When CaPd2Si2 (space group I4/mmm) is calculated with r2SCAN meta-GGA, the unit cell volume is 173.6 Å³, the number of formula units Z is 2 and the volume per atom is 17.36 Å³.
We ran MACE-MPA-0 (machine-learned potential) on LiCdH2 (space group P4/mmm) and found that its unit cell volume is 48.97 Å³ and its number of formula units Z is 1.